formula & symmetry & case & method & remark & result \\
\hline
amorphous Al0.8Sr0.2O1.4/4H-SiC insulator-semiconductor interface & - & - & dielectric-dependent PBE0 & a learned potential made the glass & theoretical insulator gap 6.89 eV \\
W42Tc6Si11 & P4mm, no. 99 & - & r²SCAN & - & net magnetic moment 0.00 μB/atom \\
Hf2TiNi4Sb4 & I-42m, no. 121 & - & r²SCAN & - & bulk over shear modulus 1.72; longitudinal sound speed 4.97 km/s; transverse sound speed 2.84 km/s; mean sound speed 3.16 km/s; Debye temperature 350 K; minimum lattice thermal conductivity 0.82 W/(m K) \\
Ba7Al10 & R-3m, no. 166 & substitutional Zn on the Al site (site 2 of 3), sublattice concentration 1/20 & PET-OMAD-S (machine-learned potential) & - & substitution energy 0.11 eV \\
La5InS4 & I4/m, no. 87 & - & r2SCAN+rVV10 & - & states at the Fermi level 0.40 per eV per atom \\
SrY5S6 & C2/m, no. 12 & - & r²SCAN & - & daylight through a 10 nm film 84 %; width of hyperbolic range 0.00 eV; mean interband ε2 from 800 to 2500 nm 9.2 \\
Sc3IrZn3Ge2 & P-62m, no. 189 & - & PBEsol+SOC & - & resistivity at 300 K (a) 48 μΩ cm; resistivity at 300 K (c) 58 μΩ cm \\
Mo6AlPt & Pm-3, no. 200 & m/n superlattice, m = 1, n = 1 & LAK & - & density of states within about 0.4 eV of the Fermi level 0.685 states/eV per atom \\
β-Ca3N2 & - & - & r2SCAN+SOC & - & valence spin splitting 0.00 meV; valence spin splitting coefficient α 0.00 eV Å; conduction spin splitting 0.00 meV; conduction spin splitting coefficient α 0.00 eV Å \\
Ca2MgPt7P3 & I-4m2 & - & r²SCAN & - & volume 16.8 Å³/atom \\
Cs2LuScTe4 & R-3m, no. 166 & m/n superlattice, m = 1, n = 1 & PET-OMat-S+D3(BJ) (machine-learned potential) & - & elastic constant C44 22.20 GPa; Poisson's ratio (Hill average) 0.250; longitudinal speed of sound in a polycrystal 3.134 km/s; transverse speed of sound in a polycrystal 1.809 km/s; elastic Debye temperature 181.1 K \\
ScAl7N8 & Cm, no. 8 & conduction electrons & r2SCAN+SOC & - & highest power factor over relaxation time (with a coefficient of at least 100 microvolt per K, 300 K) 2.3 ×10¹⁰ W/(m K² s); highest power factor over relaxation time (with a coefficient of at least 100 microvolt per K, 600 K) 15 ×10¹⁰ W/(m K² s) \\
Ni2IrPt & P4/mmm, no. 123 & - & r²SCAN & - & absorption of a small sphere in water (400 to 700 nm) 9.9 μm²/μm³; absorption of a small sphere in water (700 to 1350 nm) 1.8 μm²/μm³ \\
CsFeInH6 & P312, no. 149 & - & r²SCAN & - & hole mass (in the ab plane) 7.5 m_e \\
NaCuO2 & C2/m, no. 12 & p-type conduction & r2SCAN+SOC & The undoped crystal's own electrons and holes change the coefficient by 10 μV/K or more up to 10¹⁸ per cm³ at 600 K and up to 10¹⁹ at 900 K, and the second set's often at heavier doping and lower temperature too. Those values, of which some even have their sign reversed, hang on the gap, and on giving electrons and holes the same relaxation time. r2SCAN usually makes a gap too narrow. HSE06 gives these bands a gap of 2.52 eV & Seebeck coefficient at 300 K (doping 1e+18 per cm³) 783 μV/K; Seebeck coefficient at 300 K (doping 1e+19 per cm³) 585 μV/K; Seebeck coefficient at 300 K (doping 1e+20 per cm³) 391 μV/K; Seebeck coefficient at 300 K (doping 1e+21 per cm³) 214 μV/K \\
Sr2GaOsO6 & Fm-3m & - & HSE06 & - & theoretical least direct gap 2.40 eV \\
CoMn2Ti2S8 & C2/m, no. 12 & - & r²SCAN & - & mean phonon frequency (Co) 142 cm-1; mean phonon frequency (Mn) 192 cm-1; mean phonon frequency (Ti) 178 cm-1; mean phonon frequency (S) 242 cm-1 \\
MgPdCuGa & F-43m, no. 216 & - & HSE12s & without LO-TO splitting & highest zone-center phonon frequency 274 cm-1 \\
IrGe2 & Fm-3m & - & MS0 & - & volume 17.0 Å³/atom \\
Hf4TiCu & P4/mmm, no. 123 & - & r²SCAN & - & plasma frequency 2.67 eV; rms Fermi velocity 2.68 ×10⁵ m/s; resistivity times mean free path 20.1 ×10⁻¹⁶ Ω m²; lowest plasma frequency 2.60 eV; highest plasma frequency 2.82 eV; resistivity times mean free path along best axis 19.6 ×10⁻¹⁶ Ω m² \\
Heusler Ni2VSn & Fm-3m, no. 225 & - & PBEsol & in its own antiferromagnetic order & net magnetic moment 0.00 μB/atom \\
B2PAs & P-4m2, no. 115 & external pressure of 4 GPa & PBEsol & doubtful & mean electronic relative permittivity 9.659; long-wavelength refractive index (mean over directions) 3.108 \\
Y3CuAu3 & Imm2 & - & r²SCAN & - & interband ε2 (3 eV) 5.7; interband ε2 (5 eV) 5.7 \\
K4BaSi3O9 & Ama2 & - & r²SCAN & signs depend on the cell's orientation & ions' part of the Pockels coefficient (r33) 0.67 pm/V; ions' part of the Pockels coefficient (r13) -0.48 pm/V; ions' part of the Pockels coefficient (r23) -0.52 pm/V; ions' part of the Pockels coefficient (r51) -0.32 pm/V; ions' part of the Pockels coefficient (r42) -0.36 pm/V \\
YAg2CuF8 & P-1 & - & r²SCAN & has imaginary modes & most imaginary phonon frequency -49 cm-1 \\
Zr30BeIn4CBi18 & P31m, no. 157 & - & r²SCAN & - & formation energy -0.48 eV/atom \\
Mg2GeSiN4 & Pmn21 & - & perturbation theory (r2SCAN) & - & electronic permittivity, as AMSET was given it 4.4 \\
Ca3MgGa2 & P4/mmm, no. 123 & - & r²SCAN & - & mean Bader basin volume (Ca) 15.9 Å³; mean Bader basin volume (Mg) 38.3 Å³; mean Bader basin volume (Ga) 36.3 Å³ \\
Ca2LaMoO6 & P2_1/c, no. 14 & - & r2SCAN+U & - & Curie Weiss temperature 7.2 K \\
Sr2Rh2Sb & C2/c & - & r²SCAN & - & colour CIELAB (L*) 76; colour CIELAB (a*) 2; colour CIELAB (b*) 4; colour CIELAB (C*) 5 \\
Ca3Y3As2PS3 & Cm, no. 8 & - & r2SCAN+D3(BJ) & - & volume 23.5 Å³/atom \\
La2GeBr2 & P-3m1, no. 164 & substitutional P on the Ge site, sublattice concentration 1/7 & r2SCAN+D3(BJ) & - & lattice constant a 4.386 Å; lattice constant c 9.919 Å; mean distance from the doped site to its 6 nearest neighbours 3.036 Å; change in volume per atom -1.074 % \\